RuNb$_{3}$S$_{6}$ in P6$_{3}$22 by r2SCAN → paramagnetic Curie temperature θ$_{p}$ 9.4 K